| crystal | space group | functional | remark | result |
|---|---|---|---|---|
| zinc-blende aluminum arsenide | No. 216 | GFN1-xTB (tight binding) | - | volume of the unit cell 173.5 Å³; number of atoms in the cell 8 |
| LiBiTi2O6 | No. 99 | PBEsol | - | volume of the unit cell (10 atoms) 124.1 Å³ |
| epsilon-Cu3Sn | No. 59 | PET-MAD-S 1.6 (machine-learned potential) | - | volume of the unit cell 112.2 Å³; number of formula units Z 2 |
| ScNiSn | No. 189 | MACE-MPA-0 (machine-learned potential) | - | volume of the unit cell 161.8 Å³; number of formula units Z 3 |
| Ga2AlP2As | No. 139 | PET-OMAD-S (machine-learned potential) | - | volume of the unit cell (12 atoms) 204.3 Å³ |
| EuFe2Ni3P3 | Cmcm | PBE+U | - | volume of the unit cell (36 atoms) 482.0 Å³ |
| Ir2ZnGa | No. 139 | HSE06 | - | volume of the unit cell 108.9 Å³; number of formula units Z 2 |
| GeSiCSn | No. 25 | PBE | - | volume of the unit cell (Z = 1) 74.97 Å³ |
| Sr3Sn5 | No. 63 | SevenNet-0 (machine-learned potential) | - | volume of the unit cell 1033 Å³; number of atoms in the cell 32 |
| In2AuP3 | No. 156 | PET-OMAD-S (machine-learned potential) | - | volume of the unit cell (6 atoms) 141.7 Å³ |
| La2LuAlO6 | No. 87 | HSE06 | - | volume of the unit cell 253.0 Å³; number of atoms in the cell 20; volume per atom 12.65 Å³ |
| MgCN2 (magnesium cyanamide) | No. 166 | PBE | - | volume of the unit cell (hexagonal axes) 134.2 Å³; number of formula units Z 3; volume per atom 11.18 Å³ |
| HfTiO4 (hafnium titanate) | No. 119 | MACE-MPA-0+D3(BJ) (machine-learned potential) | - | volume of the unit cell 153.7 Å³; number of atoms in the cell 12 |
| PtCuAl | Imma | r²SCAN | - | volume of the unit cell 160.7 Å³; number of formula units Z 4; volume per atom 13.39 Å³ |
| VAgAl2 | No. 123 | PBEsol | - | volume of the unit cell 59.73 Å³; number of atoms in the cell 4; volume per atom 14.93 Å³ |
| Al2HfN3 | No. 166 | r²SCAN | - | volume of the unit cell (hexagonal axes) 213.1 Å³; number of atoms in the cell 18 |
| BaYCrO4 | No. 62 | PBE+U | - | volume of the unit cell 387.0 Å³; number of formula units Z 4 |
| ZrPd3Ge4 | Pm | PBEsol | - | volume of the unit cell (Z = 1) 136.1 Å³; volume per atom 17.01 Å³ |
| YbGeP2 | No. 156 | PBEsol | doubtful: the cell's symmetry or starting geometry may have kept it from a lower structure | volume of the unit cell (4 atoms) 94.91 Å³; volume per atom 23.73 Å³ |
| Ca2TaNO3 | Cmcm | OFR2 | - | volume of the unit cell (28 atoms) 379.0 Å³ |
| Na3Mn4Te6 | No. 12 | r²SCAN | - | volume of the unit cell (Z = 2) 788.8 Å³ |
| CsPtF6 | R-3m | r²SCAN | - | volume of the unit cell (hexagonal axes, Z = 3) 443.5 Å³; volume per atom 18.48 Å³ |
| KH (potassium hydride) | No. 225 | HSE06 | - | volume of the unit cell (8 atoms) 182.8 Å³ |
| Fe3Co3Rh2 | No. 123 | r²SCAN | - | volume of the unit cell (Z = 1) 98.40 Å³ |